At the r²SCAN-L level, YPd2Mg3 (P6/mmm) shows a volume per atom of 20 Å^3/atom.

At the r2SCAN meta-GGA level, ordered Ba0.5Ca0.5Rh2In (P2/m, no. 10) (+2.4% biaxial strain in the (001) plane) shows a volume per atom of 25 Å^3/atom.